formula; symmetry; functional; cohesive energy correction ΔE_coh from diffusion quantum Monte Carlo [eV/atom]
AlBa3F9; Pnma; diffusion Monte Carlo on cohesion (with LDA's fixed nodes, against r2SCAN); -0.06